crystal; symmetry; case; method; remark; result
CoPd₃; No. 139; -; r2SCAN meta-GGA; -; "unscreened plasma energy of free electrons 5.56 eV; least unscreened plasma energy over polarisations 4.78 eV; lowest plasmon 7.70 eV; plasmonic quality −ε1/ε2 at 633 nm 0.57; sunlight absorbed by an opaque piece 29 %; daylight through a 10 nm film 19 %"
HfCoRhGa; No. 216; -; r2SCAN meta-GGA; -; sizes of spin moments (with spin-orbit coupling, Co) 1.41 μB
NiGaIO₆; No. 163; -; r²SCAN shifted to the HSE06 gap; -; "refractive index at 589 nm (across c) 2.04; refractive index at 589 nm (along c) 2.00"
hexagonal diiron phosphide; -; -; DFT-LDA; -; "elastic constant C33 445 GPa; elastic constant C44 147 GPa; elastic constant C66 90.9 GPa"
BaIn₂Se₄; No. 70; vacant In site (Va_In), 32h site at (0.09, 0.3, 0.25), under the most favorable growth conditions for the defect; r²SCAN+rVV10 with HSE06 band edges; -; formation energy with Fermi level in mid gap 2.16 eV
(010) RhGa₃ surface; No. 63; outermost layer Ga, subsurface 2 Ga; r2SCAN meta-GGA; -; outer atoms move out from slab middle (Ga) -0.17 Å
C₂₄H₄₆Cl₂P₂Pd; No. 2; -; r²SCAN+rVV10; -; volume 8 Å³/atom
CaSO3; P21/c; at 300 K; r2SCAN meta-GGA; -; "lattice thermal conductivity (a) 2.4 W/(m K); lattice thermal conductivity (b) 3.8 W/(m K); lattice thermal conductivity (c) 3.5 W/(m K)"
ordered PbS₀.₂₅Se₀.₅Te₀.₂₅; No. 160; -1.5% (112̄0) biaxial strain; HSE06 hybrid DFT; -; computed band gap 0.7 eV
Ba₃Ge₂P₄; No. 15; -; r²SCAN+rVV10; -; "energy above hull 94 meV/atom; cohesive energy 4.07 eV/atom; density 4.41 g/cm³"
RbBeSb; No. 187; -; DFT (PBEsol); doubtful; "mean electronic relative permittivity 7.859; long-wavelength refractive index (mean over directions) 2.803"
Rb2As2Se3S; P1; -; r²SCAN+rVV10; -; "mean Bader charge (Rb) 0.82 e; mean Bader charge (As) 0.58 e; mean Bader charge (Se) -0.64 e; mean Bader charge (S) -0.88 e"